{"compound": "rubidium strontium niobium oxide (RbSr2Nb3O10)", "space_group": "P4/mmm, #123", "method": "HSE06", "unit cell volume (16 atoms) [Å³]": 235.0}